Simulation summary

Compound  Symmetry  Case  Functional  Result  expt.
Y2Zr3Zn2  R3m  (0001) surface, ending in Y over 2 Zr  r2SCAN  work function 2.77 eV  -
FeTiTe  F-43m, #216  T = 600 K  r2SCAN  median mean free path of heat-carrying phonons 29 nm; median velocity of the phonons responsible for heat conduction 3.0 km s⁻¹; median heat-carrier lifetime 7.3 ps  -
Ti3PdO  Pm-3m, #221  -  r2SCAN  density of states at the Fermi level 0.76 per eV per atom  -
GaIn2AlN4  I4/mmm, #139  -  r2SCAN  density ρ 7.219 g/cc; average nearest-neighbor distance ⟨d_NN⟩ 2.178 Å; a 4.436 Å; lattice parameter c 8.938 Å; average Ga-site bond length (6 nearest neighbors) 2.266 Å  -
FeB-type MnB  -  -  r2SCAN  total magnetic moment per atom 1.04 μB per atom  saturation moment per atom 0.96 μB (extrapolated to 0 K)
Ga2TeS4  I4/m, #87  arsenic on the sulfur site  r2SCAN+rVV10 with HSE06 band edges  ε(0/-) − E_v 0.61 eV; E_c − ε(0/-) 1.98 eV  -
CsPb2MoF8  P-1, #2  -  r2SCAN+U shifted to the HSE06 gap  optical absorption edge at 1 μm⁻¹ (direct transitions only) 3.76 eV; theoretical absorption threshold measured from the band-gap energy 0.45 eV; optical absorption edge at 10 μm⁻¹ (direct transitions only) 5.46 eV; absorption coefficient at 589 nm from direct transitions 0.00 per μm; ideal PCE at 0.5 μm absorber thickness (direct transitions only) 0.5 %  -
4H-SiC  -  titanium interstitial  r2SCAN with HSE06 band edges  FWHM at 300 K of the luminescence from hole capture by a centre of charge +1 0.45 eV  -